Calculated properties

crystal & space group & theory & reflectance (450 nm) [%] & reflectance (550 nm) [%] & reflectance (633 nm) [%] & reflectance (650 nm) [%] \\
\hline
CaNiIrGe2 & I-4m2 & r2SCAN & 39 & 40 & 51 & 52 \\
rhombohedral Co1 Y1 & R-3m, no. 166 & r2SCAN+rVV10 & 49 & 53 & 50 & 50 \\
rhombohedral Ca2 Pt3 Sn1 & R-3m, no. 166 & r2SCAN & 58 & 63 & 67 & 68 \\
orthorhombic Ce1 Rh1 & Cmcm, no. 63 & r2SCAN & 57 & 53 & 53 & 52 \\
Nb2VGe2 & P4/mbm & r2SCAN & 49 & 50 & 55 & 55 \\
TiTaSnC & P-6m2 & r2SCAN & 48 & 43 & 47 & 48 \\
tetragonal Al4 Au4 Pd5 & I4/m, no. 87 & r2SCAN & 52 & 55 & 62 & 64 \\
YMg3Au4 & P4/mmm & r2SCAN & 70 & 78 & 82 & 83 \\
CoNi2 & I41/amd & r2SCAN & 67 & 65 & 68 & 68 \\
orthorhombic Bi1 Mg5 Pd6 & Cmmm, no. 65 & r2SCAN & 48 & 58 & 62 & 64 \\
orthorhombic Ga8 In3 & Immm, no. 71 & r2SCAN & 78 & 78 & 76 & 76 \\
LaMn2C2 & I4/mmm & r2SCAN & 36 & 46 & 54 & 54 \\
rhombohedral P3 Se4 Si1 Y8 & R-3m, no. 166 & r2SCAN & 28 & 25 & 26 & 26 \\
monoclinic La2 Rh1 Zn2 & C2/m, no. 12 & r2SCAN & 50 & 49 & 59 & 60 \\
hexagonal Fe2 W1 & P63/mmc, no. 194 & r2SCAN & 57 & 60 & 59 & 59 \\
Zr10WSb5 & I422 & r2SCAN & 46 & 50 & 52 & 52 \\